Calculated properties

Formula  Symmetry  System  Theory  Calculated E$_{g}$ [eV]  observed
MnAl2  P4/mmm  -  r2SCAN  0.00  -
monoclinic Fe$_{2}$Ta$_{2}$O$_{7}$  C2/m, No. 12  -  HSE06  3.01  -
CaSn2I6  R-3m  -  HSE06  2.54  -
tetragonal Ti$_{2}$Pt$_{9}$Sb  P4/mmm, No. 123  -  r2SCAN  0.00  -
monoclinic Al$_{2}$C$_{4}$As$_{2}$N$_{2}$H$_{16}$S$_{7}$  C2/c, No. 15  -  HSE06  3.80  -
triclinic Hf$_{2}$ZrSnS$_{8}$  P1, No. 1  P1 ordering  HSE06+D3(BJ)  1.47  -
rhombohedral Sc$_{2}$SeTe$_{2}$  R$\bar{3}$m, No. 166  -  rVV10  0.21  -
monoclinic Ta$_{6}$C$_{5}$  C2/m, No. 12  ε$_{biax}$ = +2% in the (001) plane, all other strains zero  BEEF-vdW  0.00  -
LiAgGaF5  C2/c  -  HSE06  4.64  -
zinc-blende BeSe  F-43m  -  DD-r2SCANH  3.99  band gap = 4.2 eV
Sr2VF7  P21/c  -  HSE06  4.44  -
tetragonal strontium oxyorthosilicate (Sr$_{3}$SiO$_{5}$)  I4/mcm, No. 140  -  r2SCAN  4.65  -
SrCuIrO5  C2/c  -  r2SCAN+U  0.00  -
monoclinic BiTeO$_{4}$  Cc, No. 9  -  HSE06  3.82  -
monoclinic Hf$_{2}$SnS$_{6}$  C2/m, No. 12  -  HSE06+D3(BJ)  1.31  -
cubic Li$_{2}$PdAs  F$\bar{4}$3m, No. 216  -  r2SCAN  0.00  -
hexagonal NpAlGa  P6/mmm, No. 191  +1.2% isotropic strain within the (0001) plane  optB86b-vdW  0.00  -
rhombohedral Lu$_{2}$Cr$_{6}$MoN$_{9}$  R$\bar{3}$, No. 148  -  HSE06  2.03  -
KPdO6Br  P312  -  sX-LDA  3.32  -
rhombohedral CaGeSi  R3m, No. 160  -  HSE06  0.00  -
cubic Co$_{5}$PdSe$_{8}$  F$\bar{4}$3m, No. 216  -  HSE06  0.00  -
monoclinic Ta$_{5}$W  C2/m, No. 12  -  revTPSS  0.00  -
trigonal ZnHfN$_{2}$  P3m1, No. 156  -  HSE06  3.37  -
KHF2  R-3m  -  HSE06  8.67  -